DFT results

r2SCAN+U predicts that K2PuHfO6 [Fm-3m] has a net magnetic moment of 0.00 μB per formula unit. r2SCAN meta-GGA gives PbSiTeO6 [P312] a net magnetic moment of 0.00 μB per formula unit. rev-vdW-DF2 predicts that LiZnN [F-43m] has a net magnetic moment of 0.00 μB per formula unit. r2SCAN meta-GGA gives Rb4TlBi(IO3)10 [C2] a net magnetic moment of 0.00 μB per formula unit. r2SCAN meta-GGA gives warwickite MgScO(BO3) a net magnetic moment of 0.00 μB per formula unit. r2SCAN+rVV10 predicts that CuNi2ScTe8 [P-3m1] has a net magnetic moment of 0.00 μB per formula unit. r2SCAN meta-GGA predicts that PdAs [P-3m1] has a net magnetic moment of 0.00 μB per formula unit. DFT (PBEsol) predicts that Cs2MnF2Cl4 [I4/mmm] (remark: other calculations of this phase find no net moment) has a net magnetic moment of 3.00 μB per formula unit. PBE+U predicts that double perovskite Sr2CoTeO6 has a net magnetic moment of 0.00 μB per formula unit. r2SCAN meta-GGA predicts that BeS2 [Pa-3] has a net magnetic moment of 0.00 μB per formula unit. r2SCAN meta-GGA predicts that Co2InCrO5 [P63/mmc] has a net magnetic moment of 0.00 μB per formula unit. r2SCAN meta-GGA predicts that Ti2Sn3 [Cmce] has a net magnetic moment of 0.00 μB per formula unit. r2SCAN+rVV10 predicts that La2ZnRhSe6 [R-3m] has a net magnetic moment of 0.00 μB per formula unit. DFT (PBEsol) gives Hf2MnSe4 [C2/m] (remark: another spin order may be lower) a net magnetic moment of 3.86 μB per formula unit. r2SCAN meta-GGA predicts that Ba2ZrSe2S2 [I4/mmm] has a net magnetic moment of 0.00 μB per formula unit. r2SCAN meta-GGA predicts that B2O3 [Pbcn] has a net magnetic moment of 0.00 μB per formula unit.